First-principles data

Ge3As4 [Fd-3m]
functional: PBE
unit cell volume (56 atoms): 1293 Å³